DFT results

| Compound | Symmetry | Functional | Remark | Result |
|---|---|---|---|---|
| Ge1 Ti1 | F-43m | GGA-PBE | - | unit cell volume 201.2 Å³; number of formula units Z 4 |
| CdZn2HgSeTe3 | Cm | PET-OMAD-S+D3(BJ) (machine-learned potential) | - | volume of the unit cell (16 atoms) 455.6 Å³ |
| Al1 B1 Ga1 N3 | P21 | r²SCAN | - | unit cell volume (Z = 2) 116.5 Å³ |
| CsNaO | Cmcm | r²SCAN | - | unit cell volume (12 atoms) 305.6 Å³ |
| Ba1 Hf3 O8 Sr1 | Cm | MACE-MPA-0 (machine-learned potential) | - | unit cell volume (26 atoms) 417.8 Å³ |
| Se | P3121 | r2SCAN+D3(BJ)-ATM | doubtful: it relaxed to a cell whose proportions differ from the given one's by over 8% | conventional cell volume 82.39 Å³; number of atoms in the cell 3 |
| Au1 Hf1 In1 | F-43m | HSE12 | - | cell volume 262.3 Å³; number of atoms in the cell 12 |
| γ-SnF2 | - | GGA-PBEsol | - | cell volume (Z = 4) 208.6 Å³; volume per atom 17.38 Å³ |
| Al3 As2 P1 | Imm2 | DFT-LDA | - | conventional cell volume (12 atoms) 258.7 Å³ |
| Ag1 Cs2 F5 | P4/mmm | GGA-PBEsol | - | unit cell volume 174.5 Å³; number of atoms in the cell 8 |
| Rh6 Ta1 V1 | P4/mmm | r²SCAN | - | volume of the unit cell 111.6 Å³; number of formula units Z 1 |
| L12 FePt3 | Pm-3m | r²SCAN | - | volume of the conventional unit cell 58.60 Å³; number of atoms in the cell 4 |
| Co1 Ni2 Sn6 | I4/mmm | PW91 | - | cell volume 370.2 Å³; number of formula units Z 2 |
| Hf1 Se1 | P4/nmm | r²SCAN | - | unit cell volume 81.36 Å³; number of formula units Z 2 |
| Co2 O1 S1 | P-6m2 | GGA-PBEsol | - | volume of the unit cell (Z = 1) 40.02 Å³ |
| Cl5 Rb1 Zr4 | P2/c | r2SCAN+rVV10 | - | volume of the conventional unit cell (60 atoms) 1499 Å³; volume per atom 24.98 Å³ |